Calculated properties

r2SCAN+rVV10 predicts that MgBeSn2As4 (I-4) has a F_vib including zero-point energy at 50 K of 37 meV/atom, a F_vib including zero-point energy at 100 K of 33 meV/atom, a F_vib including zero-point energy at 200 K of 15 meV/atom, a F_vib including zero-point energy at 298 K of -13 meV/atom, a F_vib including zero-point energy at 600 K of -141 meV/atom and a F_vib including zero-point energy at 1000 K of -369 meV/atom.

DFT-LDA predicts that ordered TiPtSn0.75Si0.25 (P-43m) has a m_e* of 0.66 m₀.

CHGNet 0.3.0 (machine-learned potential) predicts that MgSnCoF6 (P312) (remark: without LO-TO splitting) has an ω_max(Γ) of 372 cm⁻¹.

r²SCAN predicts that BaAgCrSe3 (P2_1/m) (at a temperature of 300 K) has a lattice thermal conductivity of 1.1 W/mK, an isotopically pure κ_ph of 1.1 W/mK, a lattice contribution to the thermal conductivity with 100 nm grains of 0.78 W/mK, a lattice component of thermal diffusivity of 0.65 mm²/s, an isochoric volumetric heat capacity of 1.65 MJ/(m³ K) and a heat-capacity-weighted anharmonic linewidth-to-frequency ratio in percent of 4.8.

r²SCAN predicts that Y5CoPd4 (P4/mmm) has a theoretical energy gap of 0.00 eV.

r²SCAN gives Y6BiO12 (R-3) a m_e* (DOS) of 7.0 m₀, a N_C (300 K) of 4.7e+20 cm^-3, an energy separation to the next conduction band of the same spin of 2.16 eV, an effective mass of holes of 4.3 m₀, a m_dh* of 4.1 m₀ and a valence band effective density of states N_v at 300 K of 2.1e+20 cm^-3.

derived from HSE06, and from the study of doping limits (r2SCAN, against HSE06's band edges) gives AgCd2GaS4 (Pmn2_1) an energy span from the hole-doping limit to the electron-doping limit of 1.27 eV.

r²SCAN predicts that ordered ScHf1.5Zr0.5N3 (C2/m) has a Sc 3d partial density of states at the Fermi level per eV per Sc atom of 0.31, a Hf 5d partial density of states at the Fermi level per eV per Hf atom of 0.39, a Zr 4d partial density of states at the Fermi level per eV per Zr atom of 0.64 and a N 2p partial density of states at the Fermi level per eV per N atom of 0.087.

r2SCAN+U predicts that Cd2UF8 (I-42m) has a d_NN(Cd–F) of 2.17 Å and a d_NN(U–F) of 2.18 Å.

r2SCAN with HSE06 band edges gives interstitial H (H_{i}) in TeO2 (Fdd2) an ε(+/−) − E_v of 3.02 eV and an E_c − ε(+/−) of 1.39 eV.

r2SCAN+rVV10 predicts that Sr2ZnP2 (Cmc2_1) (at a temperature of 300 K) has a lattice thermal conductivity of 1.3 W/mK, an isotopically pure κ_ph of 1.4 W/mK, a lattice contribution to the thermal conductivity with 100 nm grains of 1.1 W/mK, a lattice component of thermal diffusivity of 0.86 mm²/s, an isochoric volumetric heat capacity of 1.56 MJ/(m³ K) and a heat-capacity-weighted anharmonic linewidth-to-frequency ratio in percent of 3.6.

r²SCAN predicts that CaNiPdAl5 (Imm2) has an interband imaginary permittivity ε″ at 0.5 eV of 60, an interband imaginary permittivity ε″ at 0.75 eV of 41, an interband imaginary permittivity ε″ at 1 eV of 39, an interband imaginary permittivity ε″ at 1.25 eV of 29, an interband imaginary permittivity ε″ at 1.5 eV of 18 and an interband imaginary permittivity ε″ at 2 eV of 18.